Computed values

## Mn3NP [Cmcm]
MACE-MPA-0 (machine-learned potential) results
conventional cell volume: 205.6 Å³
number of formula units Z: 4
volume per atom: 10.28 Å³

## Eu-Rh-Tl compound EuRhTl [Pnma]
PBE+U results
conventional cell volume: 293.2 Å³
number of atoms in the cell: 12